Calculated properties

Crystal, Space group, Theory, Spin polarization ratio at the Fermi level [%]
monoclinic BaSrGa, C2/m, r2SCAN, 13